First-principles data

Formula	Space group	Functional	Volume [Å³/atom]
Cl3NPu2	Iba2	r²SCAN+U	23.6